First-principles data

Task: estimate the r2SCAN+U result for cubic NaTl2MoF6 (No. 225).
Answer: net moment per formula unit 3.0 μB

Task: estimate the r²SCAN result for HfPdH (P4/nmm).
Answer: net moment per formula unit 0.00 μB

Task: estimate the r2SCAN+rVV10 result for MnGeO3(SO4) (P-3).
Answer: net moment per formula unit 0.00 μB

Task: estimate the r²SCAN result for monoclinic MnHf29N40 (No. 8) (remark: the magnetic order is undecided).
Answer: net moment per formula unit 3.00 μB

Q: What does r²SCAN give for cubic Y3InN4 (No. 221)?
A: The net moment per formula unit is 0.00 μB.

Task: estimate the r²SCAN result for tetragonal CeGdZn2As2O2 (No. 99).
Answer: net moment per formula unit 6.0 μB

Q: What does r²SCAN give for orthorhombic Fe2AlGeSi (No. 51)?
A: The net moment per formula unit is 0.00 μB.

Q: What does PBEsol give for hexagonal LaReH9 (No. 187) (remark: the magnetic order is undecided)?
A: The net moment per formula unit is 0.54 μB.